Calculated properties

At the r2SCAN level, tetragonal SrMg2Al2 (I4/mmm, #139) shows an atomic volume of 25.8 Å³ per atom.
According to HSE06, rhombohedral NbCo3NiAg (R3m, #160) (at a pressure of 6 GPa) has a mean density of states in a window of roughly ±0.2 eV centred on EF of 0.553 states/eV per atom, a spin polarization near EF of -54.29 % and a maximum atom-resolved spin moment of 1.986 μ_B.
At the r2SCAN level, tetragonal Sr3CaRu2H12 (P-4m2, #115) shows a formation energy from the elements of -0.70 eV atom⁻¹.
According to r2SCAN, tetragonal Yb2InGe2 (P4/mbm, #127) has an ε1 at 633 nm of 2.1 and an ε″(633 nm) of 17.
According to r2SCAN, triclinic Ba2V2O7 (P-1, #2) has an electron Fröhlich coupling constant of 17.3, a Fröhlich coupling constant α for holes of 8.97 and a mean polar LO phonon energy of 45 meV.
At the r2SCAN+rVV10 with dielectric-dependent hybrid r2SCAN band edges level, tetragonal CuAlS2 (110) covered by cubic BeSe (110) shows an Ev(BeSe) - Ev(CuAlS2) of -0.34 eV.
At the r2SCAN+D3(BJ) level, monoclinic Hf2ZrS3Se3 (Cm, #8) shows a cell length a of 13.67 Å, a cell length b of 3.693 Å, a c-axis length of 8.868 Å, a ρ of 6.027 g/cm³, a mean nearest-neighbour distance of 2.575 Å and a β (conventional cell) of 105.9 deg.
At the r2SCAN level, tetragonal Sr8Rh3TaO16 (I-4, #82) shows a formation energy from the elements of -2.53 eV atom⁻¹.